Calculations on the yttrium rhodium telluride YRhTe (F4̄3m, no. 216) with r2SCAN yield a conventional cell volume of 275.1 Å³ and a number of formula units Z of 4.
Calculations on In8Te4Se3S (P3m1) with r2SCAN+D3(BJ) yield a conventional cell volume of 516.1 Å³, a number of formula units Z of 1 and a volume per atom of 32.26 Å³.